Computed values

Calculations on Sr4BiTe2Br (#139) with HSEsol yield a cell volume of 578.0 Å³ and a number of atoms in the cell of 16.
With r²SCAN, we obtain for CaY15O24 (C2) a cell volume of 1199 Å³ and a number of atoms in the cell of 80.
With PET-MAD-S 1.6 (machine-learned potential), we obtain for InGa2B2Bi5 (#160) a cell volume (hexagonal axes) of 855.9 Å³ and a number of atoms in the cell of 30.
With r²SCAN, we obtain for Na2Rh2SnO6 (#12) a cell volume (Z = 2) of 268.8 Å³.
With HSE06, we obtain for Ta2Ni2Sn (Cmmm) a cell volume of 153.8 Å³ and a number of atoms in the cell of 10.
Calculations on Al3ScO6 (#148) with MACE-MPA-0 (machine-learned potential) yield a cell volume (hexagonal axes) of 594.8 Å³, a number of formula units Z of 6 and a volume per atom of 9.912 Å³.
With r2SCAN+rVV10, we obtain for La6SiSe3S2 (#12) a cell volume of 662.6 Å³ and a number of formula units Z of 2.
With optB88-vdW, we obtain for Bi3O4Cl (#15) a cell volume (32 atoms) of 607.7 Å³ and a volume per atom of 18.99 Å³.
With r²SCAN, we obtain for A15 Cr3Ge a cell volume (8 atoms) of 93.98 Å³ and a volume per atom of 11.75 Å³.
With HISS+SOC, we obtain for Sr4As (Pm-3m) a cell volume (Z = 1) of 239.3 Å³.
With r²SCAN, we obtain for MnIrAl2 (P4/mmm) a cell volume of 54.32 Å³, a number of atoms in the cell of 4 and a volume per atom of 13.58 Å³.
With r2SCAN+U, we obtain for Li4CoTeO6 (#5) a cell volume (Z = 2) of 223.2 Å³ and a volume per atom of 9.300 Å³.
With SevenNet-l3i5 (machine-learned potential), we obtain for Zr2MnPt9 (#123) a cell volume (12 atoms) of 195.9 Å³.
With r2SCAN+rVV10, we obtain for Bi3InTe4 (#6) a cell volume of 812.9 Å³ and a number of atoms in the cell of 24.
Calculations on Pt2Ga2Al (P-3m1) with r²SCAN yield a cell volume (5 atoms) of 80.80 Å³.
With r2SCAN+rVV10, we obtain for Mn2NiSb (#129) a cell volume of 116.7 Å³ and a number of formula units Z of 2.
Calculations on ScAuSn (#194) with MACE-MPA-0 (machine-learned potential) yield a cell volume (6 atoms) of 125.1 Å³.
Calculations on La2NiIrSi6 (#99) with r2SCAN+rVV10 yield a cell volume (10 atoms) of 174.2 Å³.
With r²SCAN, we obtain for Hf2AgZn16 (#160) a cell volume (hexagonal axes) of 839.0 Å³, a number of formula units Z of 3 and a volume per atom of 14.72 Å³.
Calculations on CaLaGa3O7 (#4) with r²SCAN yield a cell volume (Z = 2) of 333.1 Å³.
Calculations on fergusonite LuNbO4 (#15) with r²SCAN yield a cell volume of 284.6 Å³, a number of atoms in the cell of 24 and a volume per atom of 11.86 Å³.
Calculations on Ir5InAl4 (#123) with r2SCAN-L yield a cell volume of 143.1 Å³ and a number of formula units Z of 1.
With AM05, we obtain for SnNbGe2 (#26) a cell volume of 153.3 Å³ and a number of formula units Z of 2.
Calculations on AlCuS2 (#166) with MACE-MPA-0+D3(BJ) (machine-learned potential) yield a cell volume (hexagonal axes) of 215.8 Å³ and a number of atoms in the cell of 12.
Calculations on MgAs2 (P21/c) with r2SCAN+rVV10 yield a cell volume of 635.0 Å³ and a number of formula units Z of 8.
With PBEsol, we obtain for PtCuAl3 (I4mm) a cell volume of 142.9 Å³ and a number of formula units Z of 2.
Calculations on CuHg2AlTe4 (#31) with r2SCAN+rVV10 yield a cell volume of 490.2 Å³ and a number of formula units Z of 2.
With r²SCAN, we obtain for CaB2O4 (#33) a cell volume of 496.2 Å³ and a number of formula units Z of 8.
With MACE-MPA-0 (machine-learned potential), we obtain for Ta3PdAu2 (#123) a cell volume of 102.5 Å³ and a number of formula units Z of 1.
With r2SCAN+rVV10, we obtain for MgO (#225) a cell volume of 73.84 Å³ and a number of atoms in the cell of 8.
Calculations on In4Te3 (#58) with r2SCAN+rVV10 yield a cell volume of 898.5 Å³, a number of atoms in the cell of 28 and a volume per atom of 32.09 Å³.
Calculations on Y2MgO4 (#227) with r²SCAN yield a cell volume (56 atoms) of 801.9 Å³.